Computed values

Task: estimate the r²SCAN+rVV10 result for Na₅AtBr₄ (C2/m).
Answer: E_above_hull 17 meV/atom, mass per unit volume 3.86 g/cm^3 and energy of formation including the spin-orbit interaction -1.648 eV/atom

Q: What does DFT-r2SCAN give for Pt₄ScCa₂Si₃ (P-4m2)?
A: The bulk modulus B is 126 GPa.

Q: What does DFT-r2SCAN give for Ge₂BiInTe₅ (Cm)?
A: The minimum optical phonon frequency ω_min at the Γ point (imaginary modes negative) is -63.78 cm⁻¹.

Q: What does DFT (LDA) give for Cd₂AgSc (Fm-3m)?
A: The minimum optical phonon frequency ω_min at the Γ point (imaginary modes negative) is 118.0 cm⁻¹.

Q: What does LAK give for Sn₃InC₃N (Pm)?
A: The calculated lowest direct band-gap energy E_dir is 1.170 eV.

Q: What does PET-MAD-S 1.6 (machine-learned potential) give for PtS (P42/mmc) (-1.5% biaxial strain in the (100) plane)?
A: The minimum optical phonon frequency ω_min at the Γ point (imaginary modes negative) is 103.8 cm⁻¹.

Q: What does DFT-r2SCAN give for AlNi₆Zr₂ (P-3m1) (remark: metallic, and in good metals electrons carry most of the heat)?
A: The K/G is 3.93, the longitudinal sound velocity vL is 5.54 km s⁻¹, the S-wave velocity VS is 2.42 km s⁻¹, the mean sound speed is 2.73 km s⁻¹, the θ_Debye is 343 K and the κL,min is 1.0 W/mK.

Q: What does DFT-r2SCAN give for Ga₂Pt₄Ca (P4₂/mnm)?
A: The shortest Pt–Ga bond length is 2.53 Å and the shortest Ca–Ga bond length is 3.01 Å.

Q: What does DFT-PBEsol give for RuZr₂HfN₄ (P-6m2)?
A: The minimum optical phonon frequency ω_min at the Γ point (imaginary modes negative) is -292.4 cm⁻¹.

Task: estimate the PBEsol+DMFT result for VK₃Te₄ (I-43m).
Answer: largest local d moment surviving at long times in the paramagnet 0.000 μ_B and largest instantaneous d-shell magnetic moment 1.798 μ_B

Task: estimate the DFT-r2SCAN result for ZnNi₂La₂ (C2/c).
Answer: Drude plasma frequency 2.66 eV, vF,rms 2.91 ×10⁵ m/s, ρ·λ 21.6 ×10⁻¹⁶ Ω m², ωp,min 2.28 eV, maximum Drude plasma frequency 3.02 eV and ρ0λ along the best axis 16.8 ×10⁻¹⁶ Ω m²

Task: estimate the DFT-r2SCAN result for MoNb₃Ti₂C₆ (C2/m).
Answer: enthalpy of formation -0.66 eV/atom

Task: estimate the DFT-r2SCAN result for Tl₂SrSe₂O₈ (R-3m).
Answer: electron density-of-states effective mass 0.74 m_e, CB effective density of states at room temperature 1.6e+19 cm^-3, energy separation between the two lowest conduction bands 0.70 eV, hole eff. mass 4.2 m_e, hole density-of-states effective mass 13 m_e and NV (300 K) 1.2e+21 cm^-3

Q: What does DFT-HSE06 give for IrMnLi₂O₆ (C2)?
A: The calculated smallest direct band-gap energy Eg,dir is 2.00 eV.

Task: estimate the DFT-r2SCAN result for NiZrSi₃ (Cmmm).
Answer: shortest Ni–Si bond length 2.17 Å and shortest Zr–Si bond length 2.88 Å

Q: What does DFT-r2SCAN give for MgPdZnGa2 (P21/m)?
A: The mass per unit volume is 6.62 g/cm^3.

Q: What does DFT-r2SCAN give for Sn₅Mn₃La₂ (Ibam)?
A: The maximum spin moment within an atomic sphere is 3.97 μ_B and the min E(other magnetic orders) − min E(altermagnetic orders) is -29 meV per magnetic atom.

Task: estimate the DFT-HSE06 result for Cl on S's site in HfS3 (P21/m) (site 2e at 0.74 0.25 0.45) (remark: further charges may be stable).
Answer: (+/0) donor level above the valence band 1.87 eV and donor ionization energy (+/0) 0.10 eV

Q: What does r²SCAN+rVV10 give for InHg₂AgSe₄ (I-42m)?
A: The N(EF) with SOC is 0.00 per eV per atom.

Q: What does DFT-r2SCAN give for V₂Ta₄Si₃C₃ (C2/c)?
A: The N(EF) with SOC is 0.44 per eV per atom and the cohesive energy per atom with spin-orbit coupling (SOC) is 6.92 eV/atom.

Task: estimate the DFT-r2SCAN result for CdPdTi (P4/nmm).
Answer: cell volume per atom 17.2 Å³ per atom

Task: estimate the DFT-r2SCAN result for BiPt2O6 (P-31m).
Answer: ε″ (interband, 0.5 eV) 17, ε″ (interband, 0.75 eV) 11, ε″ (interband, 1 eV) 5.3, ε″ (interband, 1.25 eV) 2.3, ε″ (interband, 1.5 eV) 1.6 and ε″ (interband, 2 eV) 0.87

Q: What does r²SCAN+rVV10 give for La4InTe2Se (P2/m)?
A: The mean La Bader volume is 25.0 Å3, the mean In Bader volume is 42.2 Å3, the mean Te Bader volume is 42.6 Å3 and the mean Se Bader volume is 35.3 Å3.

Q: What does DFT-r2SCAN give for CuRhScSi₂ (I-4m2)?
A: The average QTAIM charge of Sc is 1.62 e, the average QTAIM charge of Rh is -1.23 e, the average QTAIM charge of Cu is -0.18 e and the average QTAIM charge of Si is -0.11 e.